{"formula": "triclinic Hf₃ZrNb₂V₂N₈", "sg": "P1", "xc": "PBEsol+DMFT", "electronic heat capacity coefficient [mJ/(mol K²)]": 14.93}
{"formula": "tetragonal Sc₃Zn₂Al", "sg": "P4/mmm", "xc": "r2SCAN", "E_hull [meV atom⁻¹]": 0.0, "E_coh [eV/atom]": 3.54, "total DOS at the Fermi energy [per eV per atom]": 0.72, "Sommerfeld constant without mass enhancement [mJ/(mol K²)]": 10.14, "ρ [g cm⁻³]": 4.32}
{"formula": "hexagonal Zr₄GaC₂As", "sg": "P6̄m2", "xc": "r2SCAN", "E_hull [meV atom⁻¹]": 51, "E_coh [eV/atom]": 6.43, "total DOS at the Fermi energy [per eV per atom]": 0.42, "Sommerfeld constant without mass enhancement [mJ/(mol K²)]": 8.00, "ρ [g cm⁻³]": 6.61}
{"formula": "tetragonal SrNb₂Ir₂", "sg": "I4/mmm", "xc": "r2SCAN", "E_hull [meV atom⁻¹]": 0.0, "E_coh [eV/atom]": 6.28, "total DOS at the Fermi energy [per eV per atom]": 0.52, "Sommerfeld constant without mass enhancement [mJ/(mol K²)]": 6.15, "ρ [g cm⁻³]": 10.26, "spin-orbit-corrected formation energy per atom [eV/atom]": -0.497}
{"formula": "tetragonal Hf₂GeAs", "sg": "P4/mmm", "xc": "r2SCAN", "E_hull [meV atom⁻¹]": 23, "E_coh [eV/atom]": 5.77, "total DOS at the Fermi energy [per eV per atom]": 0.35, "Sommerfeld constant without mass enhancement [mJ/(mol K²)]": 3.32, "ρ [g cm⁻³]": 10.6, "spin-orbit-corrected formation energy per atom [eV/atom]": -0.904}
{"formula": "orthorhombic TiNiB₃", "sg": "Cmcm", "xc": "r2SCAN", "E_hull [meV atom⁻¹]": 46, "E_coh [eV/atom]": 6.30, "total DOS at the Fermi energy [per eV per atom]": 0.32, "Sommerfeld constant without mass enhancement [mJ/(mol K²)]": 3.75, "ρ [g cm⁻³]": 5.55}
{"formula": "monoclinic TiTaTe₄", "sg": "P2/m", "xc": "r2SCAN+rVV10", "E_hull [meV atom⁻¹]": 24, "E_coh [eV/atom]": 4.48, "total DOS at the Fermi energy [per eV per atom]": 0.53, "Sommerfeld constant without mass enhancement [mJ/(mol K²)]": 7.50, "ρ [g cm⁻³]": 7.30, "spin-orbit-corrected formation energy per atom [eV/atom]": -0.601}
{"formula": "trigonal Co₂NiAg₃", "sg": "P3m1", "case": "biaxial ε_∥ = -1%, (0001) plane", "xc": "PBEsol+DMFT", "electronic heat capacity coefficient [mJ/(mol K²)]": 82.62}
{"formula": "monoclinic LaTaO₄", "sg": "P2/c", "xc": "r2SCAN, quasi-harmonic to first order, at constant pressure, with the electrons' part, if any", "C_p(300 K) from r2SCAN [J/(mol K)]": 118.2}
{"formula": "BaCrS3", "sg": "P63/mmc", "xc": "PBEsol+DMFT", "electronic heat capacity coefficient [mJ/(mol K²)]": 19.080}
{"formula": "BeRu3Ti4", "sg": "Im-3m", "xc": "PET-OMAD-S (machine-learned potential)", "mean coefficient of linear thermal expansion at room temperature [ppm/°C]": 8.488, "Grüneisen coefficient at a temperature of 300 K": 1.725, "isobaric heat capacity C_p at room temperature [J/(mol K)]": 181.52, "S(298.15 K) [J/(mol K)]": 207.52}
{"formula": "tetragonal PrPdSb₂", "sg": "P4/nmm", "xc": "r2SCAN+rVV10", "remark": "4f levels left out", "E_hull [meV atom⁻¹]": 0.0, "total DOS at the Fermi energy [per eV per atom]": 0.62, "Sommerfeld constant without mass enhancement [mJ/(mol K²)]": 5.80, "ρ [g cm⁻³]": 8.19, "spin-orbit-corrected formation energy per atom [eV/atom]": -0.945}